DFT results

CoKP3O9 (P-6c2) by r²SCAN+U and HSE06 → static k value 5.4
Sb2O5 (Fdd2), (001) in-plane biaxial strain of +2%, no out-of-plane cell relaxation by r2SCAN → static k value 9.0; vs observed: Sb2O5 (phase not stated): static permittivity = 20 (anodic passive film on the metal)